DFT results

Task: estimate the DFT-HSE06 result for a missing Zn atom in orthorhombic ZnMgSe2 [Pmn21, orthorhombic] (remark: further charges may be stable).
Answer: (2+/0) transition level above the valence band 0.71 eV, (2+/0) transition level below the conduction band 2.27 eV, (0/−) acceptor level above the valence band 0.84 eV, (0/−) acceptor level below the conduction band 2.14 eV, (−/2−) double acceptor level above the valence band 1.18 eV and (−/2−) double acceptor level below the conduction band 1.80 eV

Q: What does DFT-HSE06 give for interstitial Au in Ag3AuSe2 [I4132]?
A: The (+/0) donor level above the valence band is 0.89 eV and the (+/0) donor level below the conduction band is 0.00 eV.

Task: estimate the DFT-HSE06 result for F on the S site in orthorhombic Al4CaS7 [Pmn21, orthorhombic] (site 4b at 0.12 0.31 0.31).
Answer: (+/−) transition level above the valence band 2.88 eV and (+/−) transition level below the conduction band 1.64 eV

Q: What does DD-RSH-CAM give for Si on the In site in bixbyite In2O3 (site 8a at 0 0 0) (remark: further charges may be stable)?
A: The (+/0) donor level above the valence band is 3.67 eV and the (+/0) donor level below the conduction band is 0.03 eV.

Q: What does DFT-HSE06 give for B on the Si site neighboring a Si-on-N antisite defect in beta-Si3N4 (remark: B_Si–Si_N can rearrange into a lower defect)?
A: The (2+/+) double donor level above the valence band is 1.52 eV and the (2+/+) double donor level below the conduction band is 4.26 eV.

Task: estimate the DFT-HSE06 result for a P interstitial in tetragonal MgGeP2 [I-42d, tetragonal].
Answer: (3+/+) transition level above the valence band 0.13 eV, (3+/+) transition level below the conduction band 1.98 eV, (+/0) donor level above the valence band 0.92 eV, (+/0) donor level below the conduction band 1.19 eV, (0/−) acceptor level above the valence band 1.12 eV and (0/−) acceptor level below the conduction band 0.99 eV

Q: What does DFT-HSE06 give for Li on the Al site neighboring Li on the Al site in wurtzite AlN (remark: Li_Al–Li_Al can rearrange into a lower defect)?
A: The (−/2−) double acceptor level above the valence band is 1.72 eV, the (−/2−) double acceptor level below the conduction band is 3.88 eV, the (2−/3−) triple acceptor level above the valence band is 2.20 eV and the (2−/3−) triple acceptor level below the conduction band is 3.40 eV.

Q: What does DD-RSH-CAM give for a Li interstitial in rhombohedral TbLiSe2 [R-3m, rhombohedral] (remark: 4f levels left out)?
A: The (+/0) donor level above the valence band is 2.64 eV and the (+/0) donor level below the conduction band is 0.02 eV.

Task: estimate the r²SCAN with HSE06 band edges result for a missing Zn atom in tetragonal Zn3Mg2SeS4 [I-4m2, tetragonal] (site 2a at 0 0 0) (remark: further charges may be stable).
Answer: (4+/2+) transition level above the valence band 0.01 eV, (4+/2+) transition level below the conduction band 3.52 eV, (2+/0) transition level above the valence band 0.78 eV, (2+/0) transition level below the conduction band 2.75 eV, (−/2−) double acceptor level above the valence band 1.57 eV and (−/2−) double acceptor level below the conduction band 1.96 eV

Q: What does DFT-HSE06 give for In on Cd's site in HgCdTe2 [P3m1]?
A: The (+/0) donor level above the valence band is 0.61 eV and the (+/0) donor level below the conduction band is 0.00 eV.

Q: What does DFT-HSE06 give for Mg on Al's site in Ca4Al2Si2O11 [C2] (remark: further charges may be stable)?
A: The (+/0) donor level above the valence band is 0.67 eV, the (+/0) donor level below the conduction band is 5.90 eV, the (0/−) acceptor level above the valence band is 0.84 eV and the (0/−) acceptor level below the conduction band is 5.73 eV.

Task: estimate the DFT-HSE06 result for Li on the Sr site in rhombohedral RhInSr3O6 [R-3c, rhombohedral] (remark: further charges may be stable).
Answer: (0/−) acceptor level above the valence band 0.69 eV and (0/−) acceptor level below the conduction band 2.63 eV

Q: What does DFT-HSE06 give for C on O's site in ScAlCO [P63mc] (remark: further charges may be stable)?
A: The (0/−) acceptor level above the valence band is 0.46 eV, the (0/−) acceptor level below the conduction band is 1.71 eV, the (−/2−) double acceptor level above the valence band is 0.93 eV and the (−/2−) double acceptor level below the conduction band is 1.25 eV.

Task: estimate the DD-RSH-CAM result for a missing S atom in monoclinic ZnHgS2 [Cm, monoclinic] (site 2a at 0.44 0 0.78).
Answer: (2+/0) transition level above the valence band 1.14 eV and (2+/0) transition level below the conduction band 0.77 eV

Task: estimate the DD-RSH-CAM result for La on the Si site in 3C-SiC [F-43m, cubic].
Answer: (0/−) acceptor level above the valence band 1.54 eV and (0/−) acceptor level below the conduction band 0.92 eV

Q: What does DD-RSH-CAM give for Ru on the C site in orthorhombic Si2CN4 [Aea2, orthorhombic]?
A: The (2+/+) double donor level above the valence band is 0.40 eV and the (2+/+) double donor level below the conduction band is 7.06 eV.

Task: estimate the DFT-HSE06 result for Li on the Sr site in cubic SnSr6O8 [Fm-3m, cubic].
Answer: (+/−) transition level above the valence band 1.05 eV and (+/−) transition level below the conduction band 2.92 eV

Task: estimate the DFT-r2SCAN result for Li on the Zn site neighboring a missing In atom in monoclinic ZnGaInO4 [P2/m, monoclinic] (an ordered alloy) (remark: Li_Zn–v_In(-4) may not be converged; Li_Zn–v_In can rearrange into a lower defect).
Answer: (3−/4−) transition level above the valence band 1.38 eV

Q: What does r²SCAN with HSE06 band edges give for C on the O site in monoclinic CdSO4·H2O [P21/c, monoclinic] (site 4e at 0.11 0.74 0.61)?
A: The (−/2−) double acceptor level above the valence band is 4.49 eV and the (−/2−) double acceptor level below the conduction band is 1.13 eV.

Q: What does DFT-HSE06 give for Y on the Ca site in rock-salt CaS [Fm-3m, cubic]?
A: The (+/0) donor level above the valence band is 3.37 eV and the (+/0) donor level below the conduction band is 0.05 eV.

Task: estimate the DFT-HSE06 result for Al on the Mg site in orthorhombic Zn2MgS3 [Imm2, orthorhombic].
Answer: (+/0) donor level above the valence band 3.64 eV and (+/0) donor level below the conduction band 0.05 eV

Task: estimate the DFT-HSE06 result for a missing N atom in hexagonal antiperovskite Ba3SbN (remark: further charges may be stable).
Answer: (3+/2+) triple donor level above the valence band 0.26 eV, (3+/2+) triple donor level below the conduction band 1.18 eV, (2+/+) double donor level above the valence band 1.09 eV, (2+/+) double donor level below the conduction band 0.34 eV, (+/0) donor level above the valence band 1.43 eV and (+/0) donor level below the conduction band 0.00 eV

Task: estimate the DFT-HSE06 result for Ni on the La site in melt-quenched amorphous O-La (40 at.% La, balance O) (mean over sites) (remark: this method failed its lab check; a learned potential made the glass).
Answer: (+/−) transition level above the valence band 1.21 eV and (+/−) transition level below the conduction band 3.53 eV

Task: estimate the r²SCAN with HSE06 band edges result for a Mg interstitial in triclinic ZrMg4N4 [P-1, triclinic] (remark: further charges may be stable).
Answer: (2+/+) double donor level above the valence band 2.08 eV and (2+/+) double donor level below the conduction band 0.33 eV